Formula & Space group & Theory & Interband imaginary permittivity ε″ at 0.5 eV & Interband imaginary permittivity ε″ at 0.75 eV & Interband imaginary permittivity ε″ at 1 eV & Interband imaginary permittivity ε″ at 1.25 eV & Interband imaginary permittivity ε″ at 1.5 eV & Interband imaginary permittivity ε″ at 2 eV \\
\hline
orthorhombic Hf1 Rh5 Ti2 & Pbam & r2SCAN & 47 & 54 & 43 & 40 & 34 & 31 \\